Calculated properties

Crystal	Symmetry	Case	Method	Remark	Result	observed
tetragonal La₃Pd₇Ga₂	I4/mmm	-	r2SCAN meta-GGA	-	optical reflectivity R at 450 nm 46 %; optical reflectivity R at 550 nm 48 %; optical reflectivity R at 633 nm 47 %; optical reflectivity R at 650 nm 46 %	-
cubic Sm₃Au₃Bi₄	I4̄3d	Sn_Bi center, growth conditions giving the lowest defect formation energy	r2SCAN+rVV10 with HSE06 band edges	-	formation energy at the VBM for charge state 0 0.51 eV; formation energy at the VBM for charge state -1 0.59 eV	-
cubic TaFeOsGa	F4̄3m	-	r2SCAN shifted to the HSE06 gap	-	optical absorption coefficient for vertical transitions at a wavelength of 589 nm 9.8 per μm; maximum theoretical PV efficiency for a 0.5-micrometer-thick absorber (direct absorption only) 15.7 %	-
monoclinic In₄Al₂AsPSb₄	C2	-	DFT (PBEsol)	-	cell volume per atom 30 A^3/atom	-
orthorhombic NaCuPtO₄	Imma	-	r2SCAN meta-GGA	-	hole effective mass along [100] 0.81 mₑ; m_h* along c 4.6 mₑ; hole mass along the b-axis 4.8 mₑ	-
rhombohedral CdIn₄P₄Se	R3m	Y_Cd center, growth conditions giving the lowest defect formation energy	r2SCAN+rVV10 with HSE06 band edges	-	formation energy at the VBM for charge state +1 0.36 eV; formation energy at the VBM for charge state 0 1.60 eV	-
tetragonal La₂Ru₃IrGe₄	P4̄m2	-	r2SCAN meta-GGA	-	occupation n_5d per Ir atom 8.0; iridium 5d band centre (filled states only, Fermi level at zero) -3.16 eV; occupation n_4s per Ge atom 1.3; germanium 4s band centre (filled states only, Fermi level at zero) -9.33 eV; occupation n_4p per Ge atom 2.7; germanium 4p band centre (filled states only, Fermi level at zero) -3.55 eV	-
YGa6AlN8	P-42m	neutral N vacancy (next to 3 Ga and 1 Y), 32-atom cell, from the pure elements	r2SCAN meta-GGA	-	energy of formation 3.1 eV	-
orthorhombic FeB	Cmcm	300 K	r2SCAN meta-GGA	metallic, and in good metals electrons carry most of the heat; the lattice part leaves out scattering by electrons, so may be too high	phonon thermal conductivity 64 W/m-K; lattice thermal conductivity without isotope scattering 68 W/m-K; κ_lat (grain size 100 nm) 30 W/m-K; phononic thermal diffusivity 17 mm²/s; volumetric specific heat at constant volume 3.68 MJ/(m³ K); heat-capacity-weighted anharmonic linewidth-to-frequency ratio in percent 0.62	FeB (Pnma): thermal conductivity 12 W/(m K) (293 K)
orthorhombic Hf₅Ga	Cmmm	-	r2SCAN meta-GGA	-	average QTAIM charge of Hf 0.28 e; average QTAIM charge of Ga -1.38 e	-
hexagonal ordered MoTe₁.₅Se₀.₅	P6₃/mmc	temperature: 900, bands: hse06, carriers: electrons, doping: 19	AMSET without the carriers' screening of phonons (r2SCAN's bands fitted to HSE06's, with spin-orbit coupling)	-	thermoelectric power from AMSET for 10¹⁹ electrons/cm³ at 900 K -522 μV/K	-
trigonal Ti₁₀GeBi₆	P3̄1m	-	r2SCAN meta-GGA	-	Curie temperature 31 K; T_MF 54 K; Weiss constant θ -16 K; width of the magnon spectrum 259 meV	-
CaLa2O4	Pnma	(101) surface, ending in LaO over Ca	r2SCAN meta-GGA	-	γ_surf 1.1 J/m2	-
cubic Lu₃Ga₅O₁₂	Ia3̄d	-	r2SCAN meta-GGA	-	splitting of the top two valence bands 0.00 eV	-
tetragonal Ag₉Al₂Sn	P4/mmm	-	r2SCAN meta-GGA	-	interband ε_2 at 3 eV 7.5; interband ε_2 at 5 eV 4.5	-
orthorhombic Ca₂Zn₄AlGa₃	C222	lattice parameters set to Ca₂Zn₄AlSn₃ values	HSE06 hybrid DFT	-	calculated E_g 0.0 eV	-